First-principles data

r2SCAN+rVV10, without spin-orbit coupling run on Hg3SbBr2Cl [Pm] finished: electron effective mass m* = 0.16 m_e
LDA run on CaMg2S3 [Immm] finished: electron effective mass m* = 0.24 m_e
r2SCAN run on ZnCdSe4 [P21/c], +6.75% shear strain between [001] and [010] (remark: doubtful) finished: electron effective mass m* = 0.53 m_e
r2SCAN+U run on KNaMnO2 [Cccm] finished: electron effective mass m* = 0.42 m_e
rSCAN run on LiHg2InSe2S2 [P-4], 2 + 2 superlattice finished: electron effective mass m* = 0.13 m_e
r2SCAN+U+rVV10 run on rubidium chromium chloride (RbCrCl3) [C2/c] finished: electron effective mass m* = 6.30 m_e
PBEsol run on rubidium indium bismuth bromide (Rb2InBiBr6) [R3] finished: electron effective mass m* = 0.34 m_e
r2SCAN run on TaNb3Co4Ge4 [P-43m] finished: electron effective mass m* = 0.72 m_e
r2SCAN run on bismuth tungsten oxide (Bi6WO12) [R-3] finished: electron effective mass m* = 0.86 m_e
r2SCAN run on Al2TeS2 [Cc] finished: electron effective mass m* = 0.43 m_e
r2SCAN+U+rVV10 run on mercury manganese bromide (HgMnBr3) [C2/m] finished: electron effective mass m* = 1.40 m_e
r2SCAN run on LiNpO2(PO4) [P-1] finished: electron effective mass m* = 10.00 m_e
r2SCAN+rVV10 run on ordered Cd0.8Hg0.2S0.4Se0.6 [R3m] finished: electron effective mass m* = 0.07 m_e
r2SCAN+U+rVV10 run on cesium mercury chromium bromide (CsHgCrBr6) [P312] finished: electron effective mass m* = 22.00 m_e
r2SCAN+rVV10 run on SeF [P1] finished: electron effective mass m* = 1.40 m_e
PBEsol run on ZnS [P3m1] finished: electron effective mass m* = 0.17 m_e [expt.: ZnS (hexagonal (C6v)): electron mass 0.28 m_e (single crystal)]